[r2SCAN+U] CsBaTiF6 (Imma): Ba NQCC (absolute value) = 59.8 MHz, highest ν_NQR(Ba) = 32.9 MHz, electric field gradient Vzz at Ti = -7.50 ×10²¹ V/m², asymmetry parameter of the electric field gradient at Ti = 0.65, Ti NQCC (absolute value) = 44.8 MHz, highest ν_NQR(Ti) = 9.18 MHz
[r2SCAN] Pb3CdSnS5(11-20) surface (R3m), thickness t = 6.1 Å: specific surface energy = 0.45 J/m2
[r2SCAN] Rb3Ac(BO3)2 (P-3m1): valence-band separation Ev1 − Ev2 = 0.15 eV
[PBEsol] Zr2NbWN4 (C2/m): volume per atom = 10.9 Å^3/atom
[MACE-MPA-0 (machine-learned potential)] Cd5Be3Se4Te4 (R3m) (remark: without LO-TO splitting): ω_max(Γ) = 515 cm^-1
[r2SCAN] bcc gold: unscreened Drude plasma energy = 9.39 eV, interband absorption edge = 1.64 eV, plasmonic figure of merit −ε′/ε″ at 633 nm = 3.0, percentage of solar radiation absorbed by an opaque slab = 18 %, VLT (10 nm film) = 52 %, ⟨ε2^inter⟩ (800–2500 nm) = 0.03; vs measured: Au (Fm-3m): plasma energy = 8.6 eV (Drude fit to optical data)
[LDA] GaAl5P6 (R3), neutral Al vacancy (site 2 of 3), 48-atom cell (remark: doubtful: the moment doesn't fit the electron count, so bands are partly filled on this k-mesh): cell spin magnetic moment = 2.502 μB, largest on-site spin moment = 0.488 μB
[r2SCAN] V6C3N (R3): shear modulus = 126 GPa, Young's modulus E = 330 GPa, Poisson ratio = 0.30, density ρ = 5.88 g/cm^3, bulk modulus of elasticity = 281 GPa, universal elastic anisotropy index = 0.01
[r2SCAN+U] BiMnNbO5 (P-1): Mn NQCC (absolute value) = 16.1 MHz, highest ν_NQR(Mn) = 4.82 MHz, electric field gradient Vzz at Nb = 3.82 ×10²¹ V/m², asymmetry parameter of the electric field gradient at Nb = 0.49, Nb NQCC (absolute value) = 29.6 MHz, highest ν_NQR(Nb) = 4.83 MHz
[r2SCAN] Mg8AgIn2 (P4/mmm): volume per atom = 22.4 Å^3/atom
[r2SCAN+rVV10] CoGe(001) (C2/m)/Ni3Sn4(20-1) (C2/m) junction: ideal work of separation = 2.75 J/m2, shortest nearest-neighbor distance across the interface = 2.33 Å, work function difference (CoGe minus Ni3Sn4) = -0.209 eV
[HISS] Nb4MoN5 (Amm2): density of states N(E) averaged over approximately EF ± 0.2 eV = 0.224 states/eV per atom
[HSE06] BaPd(SO4)2 (C2/m), Cl on the O site, atomic position 4i: 0.36, 0, 0.03: (-1/+1) transition level above the valence band = 2.22 eV, (-1/+1) transition level below the conduction band = 1.10 eV
[r2SCAN] Heusler Rh2MnAl: max. phonon frequency = 339 cm^-1, centroid of the phonon DOS = 209 cm^-1, first-moment Debye temperature = 401 K, width of the largest phonon bandgap = 27 cm^-1, zero-point vibrational energy (ZPVE) = 38.9 meV atom⁻¹, constant-volume specific heat (Cv, 298 K) = 0.316 J g⁻¹ K⁻¹
[r2SCAN] Sc4Ni2RuGa (R-3m): position of the reflectivity dip = 640 nm, reflectance R(λ_dip) = 38 %
[r2SCAN+rVV10 shifted to the HSE06 gap] ZnScInSe3 (Cmcm): computed blueshift of the absorption onset from the bandgap = 0.39 eV, E_onset (direct absorption, α = 10/μm) = 2.68 eV, linear absorption coefficient (direct transitions, 589 nm) = 0.83 per μm, theoretical maximum power conversion efficiency of a 0.5 μm thick solar cell from direct absorption = 16.8 %
[r2SCAN] GdScO3 (gadolinium scandate) (Imma): formation energy per atom = -3.75 eV atom⁻¹
[r2SCAN] Ti4NiCu (P4/mmm), Co substituting for Ni, 1 in 4: unit-cell parameter a = 2.961 Å, c = 10.12 Å, avg. dopant–NN distance (8 neighbors) = 2.581 Å, relative change in mean atomic volume = -0.296 %
[r2SCAN+rVV10] C30H26F8S2 (P-1): conduction-band density-of-states effective mass = 5.8 mₑ, CB effective density of states at 300 K = 3.5e+20 per cm³, spacing of the two lowest CBs = 1.25 eV, mh = 3.4 mₑ, valence-band density-of-states effective mass = 3.6 mₑ, effective density of states in the valence band at 300 K = 1.7e+20 per cm³
[r2SCAN] RbY2CuS4 (Cmcm): B/G = 1.68, longitudinal wave speed cL = 5.09 km/s, shear wave velocity = 2.93 km/s, mean sound velocity vm = 3.25 km/s, Debye temperature θD = 339 K, minimum lattice contribution to the thermal conductivity = 0.74 W/mK
[PBEsol] Sr4CaZn (P4/mmm), -1.2% biaxial strain in the (001) plane: volume per atom = 41.1 Å^3/atom
[r2SCAN+rVV10] BiSbTe3 (R3m), self-trapped electron (remark: no self-trapped carrier was found): EST = 0.00 eV
[r2SCAN] a-Zr51Ca28Ti16P5 (remark: a learned potential made the glass; the alloy has partly unmixed): harmonic vibrational heat capacity per unit mass at 100 K = 0.262 J g⁻¹ K⁻¹, harmonic vibrational heat capacity per unit mass at 150 K = 0.314 J g⁻¹ K⁻¹, harmonic vibrational heat capacity per unit mass at 200 K = 0.337 J g⁻¹ K⁻¹, harmonic vibrational heat capacity per unit mass at 250 K = 0.349 J g⁻¹ K⁻¹, harmonic vibrational heat capacity per unit mass at 300 K = 0.356 J g⁻¹ K⁻¹, harmonic vibrational heat capacity per unit mass at 400 K = 0.363 J g⁻¹ K⁻¹
[r2SCAN] LiNi2P2 (I4/mmm): ⟨ε2^inter⟩ (800–2500 nm) = 26
[r2SCAN with HSE06 band edges] AuGeAs (C2), Se on the As site, at the chemical potential limit most favorable to the defect: formation energy with the Fermi level at midgap = 0.35 eV
[r2SCAN] Sr2GdCu2GaO7 (Ima2) (remark: without LO-TO splitting): ω_max(Γ) = 678 cm^-1
[PBEsol] CrCoSi (P63/mmc): formation energy per atom = -0.36 eV atom⁻¹
[r2SCAN] Sc2HfAl (P4/mmm): elastic constant C11 = 149 GPa, elastic constant C12 = 26.6 GPa, elastic constant C13 = 72.7 GPa, elastic constant C33 = 97.7 GPa, elastic constant C44 = 91.4 GPa, elastic constant C66 = 54.0 GPa
[the study of a defect (r2SCAN+rVV10, against HSE06's band edges, with one trapped carrier's self-interaction removed)] B8 magnesium telluride, N on the Te site: defect formation energy (DFE) with EF at the center of the band gap, under defect-favoring growth conditions = 2.11 eV
[G₀W₀@HSE06 with spin-orbit coupling] MgZnO2 (Pmc21), start: HSE06: computed energy gap = 5.17 eV; vs measured: Mg0.5Zn0.5O (alloy): band gap = 4.5 eV (film, metastable solid solution)
[r2SCAN] InAl7As5Bi3 (R3m): density ρ = 5.051 g/cm^3, mean distance to the closest neighbouring atom = 2.521 Å, unit-cell parameter a = 4.229 Å, c = 83.11 Å, average distance from the Bi site to its 4 nearest neighbors = 2.692 Å
[PET-OMat-S (machine-learned potential)] BaAu2In (R-3m): G_Hill = 14.49 GPa, polycrystalline Young's modulus (Hill) = 39.21 GPa, elastic stiffness coefficient c11 = 76.01 GPa, elastic stiffness coefficient c12 = 45.03 GPa, elastic stiffness coefficient c13 = 32.28 GPa, elastic stiffness coefficient c33 = 48.40 GPa